formula	symmetry	method	result
Sn4Ga8Be4As16H	P2	r2SCAN	volume of the conventional unit cell 727.0 Å³; number of formula units Z 1; volume per atom 22.03 Å³
AlSc4As	I4mm	r2SCAN	volume of the conventional unit cell 254.6 Å³; number of atoms in the cell 12; volume per atom 21.22 Å³
W2Re3Ta2	Cm	PET-OMAD-S (machine-learned potential)	volume of the conventional unit cell 219.6 Å³; number of formula units Z 2
HfAg2MgSe4	I-4	BEEF-vdW	volume of the conventional unit cell (16 atoms) 457.6 Å³
BiAsSe3	Pnma	r2SCAN+rVV10	volume of the conventional unit cell (20 atoms) 536.2 Å³
LaRhTl4Si2	P4/mmm	r2SCAN+SOC	volume of the conventional unit cell 189.6 Å³; number of formula units Z 1
MoW4Ge3Si7	Cm	PBEsol	volume of the conventional unit cell 414.1 Å³; number of formula units Z 2
SrFeN2	Cmce	r2SCAN	volume of the conventional unit cell 445.4 Å³; number of formula units Z 8